{"compound": "P42/mnm TiO2(100) on P42/mnm GeO2(100)", "method": "r2SCAN+rVV10 with HSE06 band edges", "valence offset (film less substrate) [eV]": 0.22, "conduction offset (film less substrate) [eV]": -0.16}
{"compound": "Ta3CaN", "space_group": "Cmcm", "method": "MACE-MPA-0 (machine-learned potential)", "volume [Å³/atom]": 16.9}
{"compound": "Ba2Mg6Ga3", "space_group": "P-62m", "method": "r2SCAN", "interband ε2 (0.5 eV)": 69, "interband ε2 (0.75 eV)": 43, "interband ε2 (1 eV)": 26, "interband ε2 (1.25 eV)": 21, "interband ε2 (1.5 eV)": 21, "interband ε2 (2 eV)": 14}
{"compound": "1L MoTe2 in contact with IrO2(110)", "method": "r2SCAN+rVV10 with HSE06 band edges", "remark": "this method failed a lab check: a barrier's change between two contacts, against spectra", "electron barrier [eV]": 1.35, "hole barrier [eV]": 0.0257}
{"compound": "a-Ge0.16Te0.403Se0.437", "method": "a learned potential", "density [g/cm³]": 4.774, "number density [atoms/nm³]": 29.47, "mean coordination": 2.387}
{"compound": "K3BP2", "space_group": "C2/c", "method": "r2SCAN+rVV10", "isochoric specific heat at 298 K [J/(g K)]": 0.695}
{"compound": "MnFe2Co8Ni", "space_group": "Cmm2", "system": "(010) surface, 5.2 Å film", "method": "HSE06", "density of states within about 0.2 eV of the Fermi level [states/eV per atom]": 0.271, "spin polarisation near the Fermi level [%]": -0.07, "largest spin moment on one atom [μB]": 3.735}
{"compound": "crystalline TaAlC2 on amorphous Al2O3 with 4.5 O/nm² between them", "method": "r2SCAN with HSE06 band edges", "remark": "a learned potential made the glass; doubtful", "hole barrier [eV]": 4.513}